Formula & Space group & Theory & Remark & Result \\
\hline
W2PdPt3 & Pmm2, orthorhombic & r2SCAN meta-GGA & - & Im ε_inter at ħω = 3 eV 29; Im ε_inter at ħω = 5 eV 10 \\
Cu5Ir & Amm2, orthorhombic & PET-OMat-S (machine-learned potential) & - & G_VRH 47.41 GPa; E_Hill 129.9 GPa; Poisson's ratio (Hill) 0.370; longitudinal acoustic velocity (polycrystalline average) 4.504 km/s; transverse elastic wave velocity in the polycrystal 2.043 km/s; elastic Debye temperature θ_D 296.1 K \\
MgCuS2 & P3m1, trigonal & DFT (PBEsol) & without LO-TO splitting & highest Γ-point phonon frequency 368 1/cm \\
Sr3AuN & Pm-3m, cubic & r2SCAN+rVV10 & metallic, and in good metals electrons carry most of the heat & K/μ 1.86; longitudinal sound velocity 3.73 km/s; shear wave velocity 2.09 km/s; v_m 2.33 km/s; T_D 231 K; lower limit of lattice thermal conductivity 0.49 W m-1 K-1 \\